Calculated properties

## Rb2MgSnO4 in P2/m, carriers: electrons
PBEsol, with the gap widened to HSE06's results
electronic permittivity with the gap widened to HSE06's: 3.3
static permittivity with the gap widened to HSE06's: 11.5